Simulation summary

At the PBE0 level, Ag$_{7}$CuAu$_{8}$F$_{32}$ in No. 97 shows a unit cell volume of 1484 Å³, a number of atoms in the cell of 96 and a volume per atom of 15.46 Å³.
At the MACE-MPA-0+D3(BJ) (machine-learned potential) level, Sn$_{3}$Se$_{4}$S$_{2}$ in No. 8 shows a unit cell volume (36 atoms) of 885.1 Å³.
At the SevenNet-l3i5 (machine-learned potential) level, TiMo$_{3}$CN$_{3}$ in No. 156 shows a unit cell volume (8 atoms) of 81.98 Å³.
According to PET-MAD-S 1.6 (machine-learned potential), MgCdHgS$_{3}$ in No. 156 has a unit cell volume (Z = 1) of 148.5 Å³ and a volume per atom of 24.74 Å³.
According to GGA-PBEsol, In2Ga6As6BiP in Imm2 has a unit cell volume of 791.5 Å³ and a number of formula units Z of 2.
According to r²SCAN, Dy$_{4}$Ir$_{7}$Sn$_{6}$ in No. 229 has a unit cell volume (34 atoms) of 662.3 Å³.
According to DFT-LDA, AgCu$_{2}$AlTe$_{4}$ in No. 121 has a unit cell volume of 427.2 Å³ and a number of atoms in the cell of 16.
At the SevenNet-l3i5 (machine-learned potential) level, ZrSnS$_{2}$Se$_{2}$ in No. 9 shows a unit cell volume (24 atoms) of 627.7 Å³.
According to r2SCAN+rVV10, MnPd$_{2}$ in No. 12 (remark: not the ground state) has a unit cell volume (Z = 4) of 177.3 Å³ and a volume per atom of 14.77 Å³.
At the r²SCAN level, beta-potassium bismuth disulfide shows a unit cell volume (hexagonal axes, Z = 3) of 327.4 Å³.
According to OFR2, Ir$_{2}$GaB$_{2}$ in No. 139 has a unit cell volume (Z = 2) of 114.3 Å³.
At the BLYP level, TaCoNiPt in F-43m shows a unit cell volume (16 atoms) of 226.0 Å³ and a volume per atom of 14.13 Å³.